[DFT (r2SCAN)] monoclinic HfO2 (space group P21/c), Al on Hf's site next to S on O's site (remark: the host may rearrange around Al_Hf–S_O(+5); Al_Hf–S_O(+5) may not be converged; the host may rearrange around S_O(+6); S_O(+6) may not be converged; a level of Al_Hf–S_O may be missing): complex binding energy ((Al_{Hf}-S_{O}) (q = +5) from Al_{Hf} (q = -1) + S_{O} (q = +6), positive if bound) = 3.61 eV
[hybrid DFT (HSE06)] HfZrO4 (space group Pc), Si_{Hf}–Sr_{Hf} center, an ordered alloy: complex binding energy (Fermi level in the middle of the gap, positive if bound) = 0.79 eV
[hybrid DFT (HSE06)] ZnTe (space group F-43m), Cl_{Te}–V_{Zn} center: complex binding energy ((Cl_{Te}-V_{Zn}) (q = +1) from Cl_{Te} (q = +1) + V_{Zn} (q = 0), positive if bound) = 0.71 eV, complex binding energy ((Cl_{Te}-V_{Zn}) (q = 0) from Cl_{Te} (q = +1) + V_{Zn} (q = -1), positive if bound) = 0.93 eV, complex binding energy ((Cl_{Te}-V_{Zn}) (q = -1) from Cl_{Te} (q = +1) + V_{Zn} (q = -2), positive if bound) = 1.19 eV
[hybrid DFT (HSE06)] zincblende InP (space group F-43m), C_{P}–C_{P} center: complex binding energy ((C_{P}-C_{P}) (q = +2) from C_{P} (q = -1) + C_{P} (q = -1) + 4 h⁺, positive if bound) = 2.85 eV, complex binding energy ((C_{P}-C_{P}) (q = -2) from C_{P} (q = -1) + C_{P} (q = -1), positive if bound) = -0.38 eV